First-principles data

rSCAN gives CoRh<sub>3</sub>Sb<sub>4</sub>S<sub>4</sub> (R3, no. 146) (in the unit cell of CoRh<sub>3</sub>As<sub>4</sub>S<sub>4</sub>) a hole effective mass (harmonic mean over directions) of 0.374 m_e.

HSE06 hybrid DFT predicts that t-HfO<sub>2</sub> (+1.6% uniaxial deformation along [110], cell otherwise fixed) (remark: doubtful) has a hole effective mass (harmonic mean over directions) of 1.464 m_e.

r2SCAN+D4 predicts that C16H11IO (P1) has a hole effective mass (harmonic mean over directions) of 2.519 m_e.

vdW-DF2 gives Cs<sub>2</sub>SrZn<sub>2</sub>S<sub>4</sub> (C2/m, no. 12) (remark: doubtful) a hole effective mass (harmonic mean over directions) of 0.988 m_e.

TASK gives B1 RbF (remark: doubtful) a hole effective mass (harmonic mean over directions) of 1.234 m_e.

r2SCAN+D3(BJ)-ATM predicts that SrLaAgSSe2 (Cmcm) has a hole effective mass (harmonic mean over directions) of 0.861 m_e.

DFT-LDA gives Ge<sub>5</sub>S<sub>2</sub>SeTe<sub>2</sub> (I4mm, no. 107) (remark: doubtful: the gap is so narrow that the bands may be inverted) a hole effective mass (harmonic mean over directions) of 0.137 m_e.

HSE06+D3 gives C<sub>6</sub>H<sub>17</sub>SbN<sub>2</sub>O<sub>5</sub> (P-1, no. 2) (in the unit cell of C<sub>6</sub>H<sub>17</sub>AsN<sub>2</sub>O<sub>5</sub>) (remark: doubtful) a hole effective mass (harmonic mean over directions) of 7.180 m_e.

r2SCAN+rVV10 predicts that Li<sub>2</sub>HfCl<sub>6</sub> (R-3, no. 148) has a hole effective mass (harmonic mean over directions) of 1.391 m_e.

DFT (PBEsol) gives Cs<sub>2</sub>InCrCl<sub>6</sub> (Fm-3m, no. 225) (remark: not the ground state) a hole effective mass (harmonic mean over directions) of 0.464 m_e, a Voigt–Reuss–Hill shear modulus of 10.89 GPa, a VRH-averaged elastic modulus E of 28.27 GPa, an elastic stiffness constant C<sub>11</sub> of 51.03 GPa, an elastic stiffness constant C<sub>12</sub> of 9.50 GPa and an elastic stiffness constant C<sub>44</sub> of 6.85 GPa.

HLE16 gives PbHgS<sub>2</sub> (P2<sub>1</sub>/m, no. 11) a hole effective mass (harmonic mean over directions) of 1.131 m_e.

DFT (PBEsol) gives Cd<sub>3</sub>Zn<sub>3</sub>SSe<sub>5</sub> (P3m1, no. 156) a hole effective mass (harmonic mean over directions) of 0.243 m_e, a Voigt–Reuss–Hill shear modulus of 19.56 GPa, a VRH-averaged elastic modulus E of 52.71 GPa, an elastic stiffness constant C<sub>11</sub> of 81.52 GPa and an elastic stiffness constant C<sub>12</sub> of 44.62 GPa.

r2SCAN meta-GGA gives Be2LiGaSe4 (I-42m) a hole effective mass (harmonic mean over directions) of 0.445 m_e.

r2SCAN meta-GGA gives Rb<sub>2</sub>LiInH<sub>6</sub> (Fm-3m, no. 225) a hole effective mass (harmonic mean over directions) of 0.534 m_e, a Voigt–Reuss–Hill shear modulus of 20.43 GPa, a VRH-averaged elastic modulus E of 49.22 GPa, a ν<sub>VRH</sub> of 0.204 and a longitudinal sound speed in the polycrystalline material of 3.995 km s⁻¹.